DFT results

* Ca2Cu3O5 (Cmmm): PBEsol+DMFT max. long-lived d moment (PM state) 0.345 μ_B, largest instantaneous d-shell moment m_inst 0.906 μ_B, m*/m_band 3.152
* NaInTaCl6 (P-31c): r2SCAN+rVV10 depth of the opposite-spin VBM below the overall VBM 1.54 eV, width of the fully spin-polarized energy window above the CBM 0.40 eV